DFT results

We ran r2SCAN meta-GGA on Na8Cd3S7 (R3) and found that its cell volume (hexagonal axes) is 1312 Å³, its number of formula units Z is 3 and its volume per atom is 24.30 Å³.
We ran r²SCAN+rVV10 on TaNi5TeSe (Cmmm) and found that its cell volume is 501.1 Å³ and its number of atoms in the cell is 32.
We ran r2SCAN meta-GGA on Ag8Au (I4/mmm) and found that its cell volume (Z = 2) is 311.4 Å³.
When LiSrZnF6 (P312) is calculated with HISS, the cell volume is 120.7 Å³, the number of formula units Z is 1 and the volume per atom is 13.41 Å³.
We ran r2SCAN meta-GGA on NiSrN3 (C2/m) and found that its cell volume (20 atoms) is 339.0 Å³.
We ran r²SCAN+rVV10 on KSbSe2 (P-1) and found that its cell volume (Z = 4) is 483.7 Å³.
We ran r²SCAN+U on Li3Co2RuO6 (C2) and found that its cell volume is 217.9 Å³ and its number of formula units Z is 2.
We ran MACE-MPA-0 (machine-learned potential) on IrRuTiCd (Imm2) and found that its cell volume is 125.8 Å³, its number of atoms in the cell is 8 and its volume per atom is 15.73 Å³.
We ran r2SCAN meta-GGA on TaNaF6 (Fm-3m) and found that its cell volume is 582.7 Å³ and its number of formula units Z is 4.
We ran r2SCAN meta-GGA on Al4LaSi3 (Cmcm) and found that its cell volume is 1229 Å³, its number of atoms in the cell is 64 and its volume per atom is 19.21 Å³.
We ran DFT (PBEsol) on fcc Li (remark: doubtful: the k-mesh, or the interpolation on it, may be too coarse) and found that its cell volume (4 atoms) is 80.72 Å³.
We ran PET-MAD-S 1.6 (machine-learned potential) on Mg2Sc2Rh3 (R-3m) and found that its cell volume (hexagonal axes) is 373.1 Å³ and its number of atoms in the cell is 21.
We ran DFT (PBEsol) on InGaNAs (R3m) and found that its cell volume (hexagonal axes, 12 atoms) is 225.6 Å³.
We ran r²SCAN+rVV10 on GeSeS (Pmm2) and found that its cell volume is 72.87 Å³ and its number of atoms in the cell is 3.
We ran rev-vdW-DF2 on GaB3N2As2 (Pmm2) and found that its cell volume is 119.9 Å³, its number of formula units Z is 1 and its volume per atom is 14.99 Å³.
When VF2 (Fm-3m) is calculated with DFT (PBE), the cell volume is 139.0 Å³ and the number of formula units Z is 4.